According to r2SCAN, WRu3 (No. 59) has a maximum ρλ over the transport axes of 10.5 ×10⁻¹⁶ Ω m². According to r2SCAN+rVV10, C9H5N3 (No. 14) has a formation energy of 0.13 eV atom⁻¹.